DFT (r2SCAN) gives trigonal AlGeP [P3m1, no. 156] a unit cell volume (6 atoms) of 128.3 Å³ and a volume per atom of 21.38 Å³.